We ran r2SCAN shifted to the HSE06 gap on Ag2BaCaP2 [P-3m1, no. 164] and found that its refractive index at 589 nm (across c) is 4.11 and its refractive index at 589 nm (along c) is 3.73.